Simulation summary

With r2SCAN+rVV10, we obtain for zirconium disulfide [R-3m] a cell volume V (hexagonal axes, Z = 3) of 210.8 Å³.
With DFT (PBEsol), we obtain for MnPtSb [F-43m] a cell volume V of 238.5 Å³ and a number of atoms in the cell of 12.
With rev-vdW-DF2, we obtain for RbMnBi [P4/nmm] a cell volume V of 192.9 Å³, a number of formula units Z of 2 and a volume per atom of 32.15 Å³.
Calculations on NiCu [Pm-3m] with CHGNet 0.3.0 (machine-learned potential) yield a cell volume V (2 atoms) of 22.43 Å³.